First-principles data

HSE06 hybrid DFT predicts that BaSr2CaMg4Co4Ge8 (I4/mmm, no. 139) has a cell volume of 805.0 Å³ and a number of formula units Z of 2.

SevenNet-0 (machine-learned potential) gives tin germanide (SnGe) (P-3m1, no. 164) a cell volume of 120.4 Å³, a number of formula units Z of 2 and a volume per atom of 30.10 Å³.

r2SCAN meta-GGA gives scandium chromium arsenide (ScCrAs2) (R-3m, no. 166) a cell volume (hexagonal axes, Z = 3) of 221.8 Å³ and a volume per atom of 18.48 Å³.

rev-vdW-DF2 gives GaPI (P-3m1, no. 164) a cell volume (Z = 2) of 155.1 Å³.

DFT (PBEsol) gives the In-Hf-Zn compound InHfZn (I4mm, no. 107) a cell volume of 113.3 Å³ and a number of formula units Z of 2.

DFT (PBEsol) predicts that TaV2In2C2 (P-3m1) has a cell volume of 98.00 Å³, a number of atoms in the cell of 7 and a volume per atom of 14.00 Å³.

EAM (force field) predicts that Fe5Co2 (C2/m) has a cell volume of 161.1 Å³ and a number of atoms in the cell of 14.

PW91 predicts that the Zn-Al compound ZnAl (R-3m, no. 166) (remark: doubtful: it relaxed to a cell whose proportions differ from the given one's by over 8%) has a cell volume (hexagonal axes) of 95.67 Å³ and a number of formula units Z of 3.

PET-OMAD-S (machine-learned potential) gives the Au-Li-Zn compound Au3LiZn2 (P4/mmm, no. 123) a cell volume (Z = 1) of 89.66 Å³.

r2SCAN meta-GGA predicts that BZO (R-3, no. 148) has a cell volume (hexagonal axes) of 491.5 Å³ and a number of atoms in the cell of 30.

DFT (PBEsol) predicts that ordered Na0.5Li0.5ScHf2O6 (Pm, no. 6) has a cell volume of 231.3 Å³ and a number of atoms in the cell of 20.

BEEF-vdW predicts that wolframite-type magnesium tungsten oxide has a cell volume of 136.8 Å³, a number of formula units Z of 2 and a volume per atom of 11.40 Å³.

r2SCAN meta-GGA gives aluminum sulfide (Al5S8) (F-43m, no. 216) a cell volume (Z = 4) of 965.5 Å³.

r2SCAN meta-GGA gives the Nb-W-Rh-Cu compound NbWRhCu (Pmm2, no. 25) a cell volume (4 atoms) of 58.65 Å³.

vdW-DF-cx gives SnWS2Se2 (P-6m2, no. 187) a cell volume of 126.9 Å³ and a number of atoms in the cell of 6.

DFT (PBE) gives Zr3B4Cl2 (P-3m1, no. 164) a cell volume (9 atoms) of 133.8 Å³ and a volume per atom of 14.87 Å³.

r2SCAN meta-GGA gives EuCuGa2 (Cmcm) a cell volume of 314.0 Å³ and a number of formula units Z of 4.

PET-MAD-S 1.6 (machine-learned potential) gives CdBiS2Br (C2/m) a cell volume (20 atoms) of 508.2 Å³ and a volume per atom of 25.41 Å³.

DFT (PBEsol) predicts that Cu2HgSiSe2Te2 (C2, no. 5) has a cell volume of 397.2 Å³, a number of formula units Z of 2 and a volume per atom of 24.82 Å³.

HSE06 hybrid DFT predicts that SnSi3CGe3 (Pm, no. 6) has a cell volume of 160.5 Å³ and a number of formula units Z of 1.

rVV10 predicts that Al2SnSi3O11 (P1, no. 1) has a cell volume (17 atoms) of 232.0 Å³.

HSE06+D3 gives Mg6GeO8 (Fm-3m, no. 225) a cell volume of 569.4 Å³ and a number of atoms in the cell of 60.

r2SCAN meta-GGA predicts that the Y-Sc-Au-Ga compound YScAu4Ga2 (R-3m, no. 166) has a cell volume (hexagonal axes) of 451.0 Å³, a number of formula units Z of 3 and a volume per atom of 18.79 Å³.

SevenNet-l3i5 (machine-learned potential) gives palladium lead fluoride (PdPbF6) (R-3m, no. 166) a cell volume (hexagonal axes, Z = 3) of 335.1 Å³ and a volume per atom of 13.96 Å³.